Computed values

With DFT-r2SCAN, we obtain for tetragonal Cu2BaSb2 (I4/mmm) a total magnetization of 0.00 μB per formula unit. Calculations on Ti2NbVO8 (Imm2) with DFT (LDA) (remark: another spin order may be lower) yield a total magnetization of 2.00 μB per formula unit. Calculations on Ni2Zr25Br48 (R3m) with r2SCAN+rVV10 (remark: the magnetic order is undecided) yield a total magnetization of 2.00 μB per formula unit. Calculations on SbBSeS3 (P1) with r2SCAN+rVV10 yield a total magnetization of 0.00 μB per formula unit. Calculations on hexagonal AgLa3O5 (P6_3/mcm) with DFT-r2SCAN yield a total magnetization of 0.00 μB per formula unit. With TPSS, we obtain for cubic MoP (F-43m) (remark: another spin order may be lower) a total magnetization of 1.02 μB per formula unit. Calculations on TiNiPt5 (P4/mmm) with BEEF-vdW (remark: another spin order may be lower) yield a total magnetization of 1.49 μB per formula unit. With DFT-r2SCAN, we obtain for NaSr2Pd (C2/m) a total magnetization of 0.00 μB per formula unit.